{"formula": "CuPd8Zn2", "sg": "#12", "xc": "r2SCAN", "imaginary part of the interband dielectric function at 3 eV": 11, "imaginary part of the interband dielectric function at 5 eV": 5.4}
{"formula": "KNbS3", "sg": "Amm2", "xc": "PBEsol", "cell volume per atom [Å^3/atom]": 23.0}
{"formula": "Ag2Au3Zn", "sg": "#65", "case": "uniaxial strain ε = -1.5% along [100]", "xc": "r2SCAN", "calculated energy band gap [eV]": 0.00}
{"formula": "P63/mmc ScAl3C3(0001) on Fd-3m Ge(111)", "xc": "r2SCAN+rVV10 with HSE06 band edges", "valence band lineup (ScAl3C3 measured from Ge) [eV]": -0.391, "conduction band lineup (ScAl3C3 measured from Ge) [eV]": -0.332}
{"formula": "ThOsH6", "sg": "R-3m", "case": "+2% biaxial strain in the (10-10) plane", "xc": "r2SCAN", "cell volume per atom [Å^3/atom]": 8.9}
{"formula": "Ir2LaSbSn", "sg": "#129", "xc": "r2SCAN", "number of 5p electrons per antimony atom in filled states": 3.2, "band center ε_5p − E_F of occupied Sb states [eV]": -4.39}
{"formula": "Zr2Rh3Sn2", "sg": "R3m", "xc": "r2SCAN", "average Bader charge of Zr [e]": 1.67, "average Bader charge of Rh [e]": -1.18, "average Bader charge of Sn [e]": 0.09}
{"formula": "CsKLi2S4Sn2", "sg": "#8", "xc": "r2SCAN", "cell volume per atom [Å^3/atom]": 28.1}